Calculated properties

According to HSE06, orthorhombic perovskite lanthanum gallate has a unit cell volume of 236.0 Å³ and a number of atoms in the cell of 20.
According to PBEsol, thallium pentasulfide (Tl₂S₅) in C2/m, no. 12 has a unit cell volume of 323.1 Å³ and a number of formula units Z of 2.
According to HSE06, VCrP in P3̄1m, no. 162 has a unit cell volume of 247.7 Å³, a number of formula units Z of 6 and a volume per atom of 13.76 Å³.
At the PBE level, Lu₂Y₂N₃F₃ in Pm, no. 6 shows a unit cell volume of 146.0 Å³ and a number of formula units Z of 1.